cubic CaO(100) covered by fcc Co(100) by r2SCAN+rVV10 (remark: this method failed a lab check: work of separation) => ideal work of separation 1.12 J/m^2
Cl6 Cs1 Hg1 V1 (C2, No. 5) by r2SCAN+U+rVV10 => V/N 32.0 Å³/atom
K1 S6 Sc3 Zr2 (P-3m1, No. 164) by r²SCAN => bulk elastic modulus 89 GPa
Bi2 Ge1 Te4 (R-3m, No. 166) by r2SCAN+rVV10 => isochoric specific heat capacity (298 K) 0.172 J/(g K)